crystal & symmetry & theory & remark & result \\
\hline
RbKS & Pnma & r2SCAN+rVV10 & - & K NQCC (absolute value) 1.64 MHz; highest NQR transition frequency for K 0.884 MHz; electric field gradient V_zz at S 0.49 ×10²¹ V/m²; η_Q(S) 0.05; S NQCC (absolute value) 0.820 MHz; highest NQR transition frequency for S 0.410 MHz \\
half-Heusler BiRhZr & - & DFT-r2SCAN & - & elastic modulus c11 214 GPa; elastic modulus c12 95.0 GPa; elastic modulus c44 55.5 GPa \\
Ba2N15Rb & P2/c, monoclinic & DFT-r2SCAN & without LO-TO splitting & highest optical phonon frequency at Γ 2184 cm^-1 \\
Li3S3Y & R-3, rhombohedral & DFT-r2SCAN & - & density of states effective mass for electrons 4.3 mₑ; conduction-band effective DOS at 300 K 2.2e+20 per cm³; energy separation between the two lowest conduction bands 0.19 eV; effective hole mass 0.94 mₑ; m_h* (DOS) 1.3 mₑ; effective density of states in the valence band at 300 K 3.5e+19 per cm³ \\
amorphous As39Se48Te13 & - & r2SCAN with HSE06's shift & a learned potential made the glass & optical constant n at 1550 nm 3.136 \\
ordered Cd0.25Zn0.75S0.5Se0.5 & R3m, rhombohedral & MS0 & - & heat of formation -0.7 eV atom⁻¹ \\
Ga4Ni3 & Ia-3d, cubic & DFT-r2SCAN & - & electric field gradient V_zz at Ni -1.43 ×10²¹ V/m²; η_Q(Ni) 0.25; Ni NQCC (absolute value) 5.59 MHz; highest NQR transition frequency for Ni 2.82 MHz \\
O2SrTi & P4/nmm, tetragonal & r2SCAN+U & - & maximum on-site magnetic moment 1.71 μB; magnetization 0.00 T; absolute DOS spin polarization at E_F 0.00 %; energy of the lowest non-ferromagnetic order relative to the ferromagnetic state -108 meV per magnetic atom \\
BiAuO2 & C2/m & DFT-r2SCAN & - & total magnetic moment per atom 0.0 μB/atom \\
As2Ca2Mn & Ibam, orthorhombic & r2SCAN shifted to the HSE06 gap & - & refractive index n (λ → ∞) 2.92; high-frequency dielectric constant ε_∞ 8.50; real refractive index (589 nm) 3.60; zero-frequency electronic birefringence Δn(0) 0.140; birefringence Δn at 589 nm 0.308; threshold energy for direct absorption of 1 per micrometer 2.20 eV \\
ordered CsCaSb0.5As0.5 & P4mm, tetragonal & DFT-r2SCAN & - & volume 40 A^3/atom \\
Pd5Cu7 & C2/m & DFT-r2SCAN & - & ω_p 5.68 eV; Fermi velocity v_F (rms) 6.95 ×10⁵ m/s; ρλ 11.2 ×10⁻¹⁶ Ω m²; smallest principal plasma frequency 5.34 eV; ħω_p (max) 6.02 eV; ρ × λ (best axis) 10.1 ×10⁻¹⁶ Ω m² \\